Computed values

We ran DFT-PBE on ferroelectric lithium niobate (R3c) and found that its unit cell volume (hexagonal axes) is 327.3 Å³ and its number of atoms in the cell is 30. We ran DFT-PBEsol on cubic germanium telluride and found that its cell volume is 205.9 Å³ and its number of formula units Z is 4. When NaCaAt<sub>3</sub> (P6<sub>3</sub>/mmc) is calculated with PET-MAD-S 1.6 (machine-learned potential), the cell volume V is 480.9 Å³, the number of formula units Z is 2 and the volume per atom is 48.09 Å³. When Rb<sub>2</sub>CuAuIBr<sub>5</sub> (Fmm2) is calculated with PET-OMat-S (machine-learned potential), the unit cell volume (Z = 4) is 1402 Å³ and the volume per atom is 35.05 Å³. When BeZn<sub>5</sub>S<sub>5</sub>Se (P3m1) is calculated with PET-OMAD-S (machine-learned potential), the conventional cell volume (Z = 1) is 226.9 Å³ and the volume per atom is 18.90 Å³. We ran r2SCAN+U on defect pyrochlore CsFe<sub>2</sub>F<sub>6</sub> (Pnma) and found that its cell volume is 562.3 Å³ and its number of formula units Z is 4. When Ta2PtSiGe (I4/m) is calculated with HSEsol, the conventional cell volume is 605.6 Å³ and the number of formula units Z is 8. When MgPbSn2Te4 (P2/m) is calculated with GAM, the cell volume V (8 atoms) is 279.4 Å³. We ran r2SCAN+rVV10 on MnAl<sub>2</sub>Te<sub>4</sub> (P-42m) and found that its conventional cell volume (7 atoms) is 219.2 Å³ and its volume per atom is 31.31 Å³. We ran DFT-PBEsol on InAlS<sub>3</sub> (R3c) and found that its unit-cell volume (hexagonal axes, 30 atoms) is 577.4 Å³. We ran DFT-r2SCAN on Ta<sub>3</sub>CP<sub>2</sub> (R32) and found that its unit cell volume (hexagonal axes) is 260.0 Å³ and its number of formula units Z is 3. We ran r2SCAN+rVV10 on Na<sub>3</sub>Nd<sub>2</sub>TmTe<sub>6</sub> (C2/m) and found that its volume of the unit cell (Z = 2) is 767.5 Å³. When In<sub>2</sub>Al (C2/m) is calculated with DFT-HSE06, the volume of the unit cell (12 atoms) is 281.4 Å³ and the volume per atom is 23.45 Å³. We ran PET-OMat-S (machine-learned potential) on V<sub>4</sub>CrFe (P4/mmm) and found that its unit cell volume (Z = 1) is 74.90 Å³. When Na<sub>5</sub>Mg<sub>3</sub>SbN (P4mm) is calculated with DFT-r2SCAN, the volume of the conventional unit cell (Z = 2) is 561.0 Å³. We ran DFT-r2SCAN on ZrCu<sub>3</sub>Zn (P2<sub>1</sub>/m) and found that its unit cell volume is 142.0 Å³, its number of atoms in the cell is 10 and its volume per atom is 14.20 Å³.